DFT results

r²SCAN run on Zr₃Ga intermetallic [Pm3̄n] finished: compression modulus = 105 GPa
r²SCAN run on SrPd₄As₂ (strontium palladium arsenide) [P4₂/mnm] finished: compression modulus = 120 GPa
r²SCAN run on Cu₃AsTe₄ [I4̄2m] finished: compression modulus = 57 GPa
r²SCAN run on Ag₇Ga₃ intermetallic [C2/m] finished: compression modulus = 95 GPa
r²SCAN run on W₂Co₃P (tungsten cobalt phosphide) [P6₃/mmc] finished: compression modulus = 322 GPa
r²SCAN run on Ta₃Al₂Si₂S₁₂ [P6̄2m] finished: compression modulus = 36 GPa
r²SCAN run on Fe₂AuAl₃ intermetallic [P4/mmm] finished: compression modulus = 128 GPa
r²SCAN run on Ca₂CuZn₃Ga₄ intermetallic [P4̄m2] finished: compression modulus = 67 GPa
r2SCAN+rVV10 run on C₂₀H₂₀Cu₅N₆O₁₄ [P1̄] finished: compression modulus = 22 GPa
SevenNet-0 (machine-learned potential) run on PdCu15 [P-6m2] finished: compression modulus = 149 GPa
r2SCAN+U run on Sr2FeO3Cl [P4/nmm] finished: compression modulus = 75 GPa
r²SCAN run on Ba₂MgAg₄Ge₃ (barium magnesium silver germanide) [P4̄m2] finished: compression modulus = 56 GPa
r²SCAN run on Ac(OH)3 [P63/m] finished: compression modulus = 54 GPa
HSE run on Sc₄Ni₃In intermetallic [R3̄m] finished: compression modulus = 101 GPa
r²SCAN run on SrLa₈Ir₄ intermetallic [C2/m] finished: compression modulus = 34 GPa
r2SCAN+rVV10 run on C₇H₂₀ClO₂PSi₂ [P1̄] finished: compression modulus = 8 GPa